Q: What does PET-OMat, harmonic, on a structure that the potential relaxed and DFT didn't give for Sr4TaP (strontium tantalum phosphide) in P-3m1?
A: The edge ratio ν_high/ν_low of the lowest-lying vibrational band gap predicted by an ML potential (1 for a gapless spectrum) is 1.07, the vibrational zero-point energy calculated with a machine learning force field is 19.3 meV/atom and the harmonic lattice entropy at 298 K from ML force field phonons is 278.4 J/(mol K).

Q: What does r2SCAN give for Ti5TaRu6 in Immm?
A: The E_above_hull is 0.0 meV/atom, the cohesive energy is 6.54 eV per atom, the density of states at the Fermi energy is 0.24 per eV per atom, the band-structure Sommerfeld coefficient γ_band is 6.8 mJ/(mol K²), the ρ_calc is 9.71 g/cc and the DFT+SOC formation energy is -0.779 eV per atom.

Q: What does r2SCAN give for Ti6CuZn5 in Cmmm?
A: The E_above_hull is 39 meV/atom, the cohesive energy is 3.48 eV per atom, the density of states at the Fermi energy is 0.29 per eV per atom, the band-structure Sommerfeld coefficient γ_band is 8.4 mJ/(mol K²) and the ρ_calc is 6.15 g/cc.

Task: estimate the r2SCAN result for SrCa3Pt8 in R3m.
Answer: E_above_hull 4 meV/atom, cohesive energy 5.46 eV per atom, density of states at the Fermi energy 0.65 per eV per atom, band-structure Sommerfeld coefficient γ_band 18.4 mJ/(mol K²), ρ_calc 12.89 g/cc and DFT+SOC formation energy -0.975 eV per atom